## In2AsSb in P4/nmm, S substituting for As, 1 in 8
HSE results
substitution energy E_sub: -0.31 eV